Calculated properties

## Ta2Nb2TiWN6 in P-6
PBE results
conventional cell volume (Z = 1): 134.5 Å³

## CO2-III in Cmce
HSE06+D3 results
conventional cell volume (12 atoms): 182.0 Å³
volume per atom: 15.17 Å³

## triclinic Mg3O24P6V4 in P-1
r2SCAN+U results
cell volume: 407.0 Å³
number of atoms in the cell: 37
volume per atom: 11.00 Å³

## hexagonal AgBi4CoHf12 in P-62m
MACE-MPA-0 (machine-learned potential) results
unit cell volume (Z = 1): 393.7 Å³

## monoclinic Ca2O10SiSnTi2 in C2
r2SCAN+D3(BJ) results
cell volume (32 atoms): 391.5 Å³

## monoclinic Nb2S4Se2W in Cm
optB86b-vdW results
conventional cell volume (18 atoms): 353.5 Å³

## orthorhombic AlIn3N4 in Pmm2
PBE+D3(BJ) results
conventional cell volume (8 atoms): 121.7 Å³
volume per atom: 15.22 Å³

## trigonal Re3S6Se2W in P3m1
PBE+D3(BJ) results
unit cell volume (Z = 1): 212.7 Å³